DFT results

Crystal & Space group & System & Functional & Remark & Result \\
\hline
orthorhombic HgO & - & +2.25% shear strain between [100] and [001] & HSE06+D3 & - & lowest zone-center optical phonon frequency (negative if imaginary) 36.89 cm⁻¹ \\
FrLiCu2Cl4 & I222 & - & r²SCAN+rVV10 & - & electron effective mass m* 0.59 m₀ \\
MgCrBr6 & R-3 & - & PBEsol & - & bulk modulus B$_{0}$ 32 GPa \\
CaMg$_{14}$FeO$_{16}$ & No. 47 & - & r²SCAN+U & - & calculated bandgap energy 3.03 eV \\
Zn$_{3}$Te$_{2}$Se & No. 9 & (010) surface plane, Zn$_{2}$TeSe termination above Zn$_{2}$TeSe, from the bulk band edges & r²SCAN+rVV10 & - & surface electron affinity 3.79 eV \\
HoAuSn & No. 216 & hole transport & HSE06 & - & Seebeck coefficient (1e+18 cm⁻³ doping, 300 K) 300 μV/K; Seebeck coefficient (1e+19 cm⁻³ doping, 300 K) 294 μV/K; Seebeck coefficient (1e+20 cm⁻³ doping, 300 K) 119 μV/K; Seebeck coefficient (1e+21 cm⁻³ doping, 300 K) 28 μV/K \\
Ti$_{2}$V$_{3}$Si$_{4}$ & No. 14 & - & r2SCAN & - & unscreened free-carrier plasma energy ħω_p 2.78 eV; unscreened plasma energy (minimum over polarisation directions) 2.60 eV; ħω of the lowest plasmon 19.73 eV; total solar absorptance of an opaque surface 45 %; T$_{lum}$ (film thickness 10 nm) 27 %; bandwidth of hyperbolic dispersion 0.00 eV \\
CoV3(PO4)6 & P1 & - & r²SCAN+U & - & V$_{zz}$(Co) 20.3 ×10²¹ V/m²; η$_{Q}$(Co) 0.01; magnitude of the Co quadrupole coupling constant 206 MHz; highest NQR transition frequency for Co 44.2 MHz \\
C$_{8}$H$_{12}$S$_{4}$ & No. 2 & - & HSE06+D3 & doubtful & harmonic average of the effective mass of holes over crystal directions 2.231 m₀ \\
Gd2FeCo2 & Immm & 155Gd Mössbauer spectrum & r2SCAN & - & Gd Mössbauer isomer shift with respect to a source in SmPd$_{3}$ 0.11 mm/s; eQV_zz(Gd) -6.06 mm/s; V$_{zz}$(Gd) -13.8 ×10²¹ V/m²; η$_{Q}$(Gd) 0.51 \\
Ca2AgSn & P4/mmm & - & r2SCAN & - & V$_{zz}$(Sn) 16.0 ×10²¹ V/m²; η$_{Q}$(Sn) 0.00 \\
V6Zn2C & P-62m & - & r2SCAN & - & density of electronic states at ε$_{F}$ 0.81 per eV per atom \\